tetragonal Li₂CdSiS₄ in I4̄ by MS-PBEl => conduction-band effective mass 0.41 m_0
tetragonal MgLiCuSnSe₄ in I4̄ by r2SCAN => conduction-band effective mass 0.17 m_0
orthorhombic CsCN in Pmmn by LDA (remark: doubtful) => conduction-band effective mass 0.91 m_0
triclinic C₁₃H₁₆N₂O₂S in P1̄ by r²SCAN+rVV10 => conduction-band effective mass 4.40 m_0
monoclinic KNa₂TlBr₂Cl₂ in P2/m by PBEsol => conduction-band effective mass 0.73 m_0
orthorhombic Ba₃SSe₂ in Immm by r2SCAN (remark: doubtful) => conduction-band effective mass 0.43 m_0
monoclinic Na₃Ca(CO₃)(PO₄) in P2₁/m by r2SCAN => conduction-band effective mass 0.65 m_0
tetragonal sodium barium tin telluride Na₂BaSnTe₄ in I4̄2m by r²SCAN+rVV10 => conduction-band effective mass 0.37 m_0
trigonal sodium lithium cadmium telluride NaLiCdTe₂ in P3m1 by r²SCAN+rVV10 => conduction-band effective mass 0.15 m_0
monoclinic lithium magnesium uranium sulfide Li₃Mg₂US₆ in C2/m by r2SCAN => conduction-band effective mass 6.10 m_0
monoclinic potassium copper vanadium chloride K₂CuVCl₆ in C2 by r²SCAN+U+rVV10 => conduction-band effective mass 2.50 m_0
rhombohedral mercury tin selenide HgSnSe in R3m by r²SCAN+rVV10 => conduction-band effective mass 0.49 m_0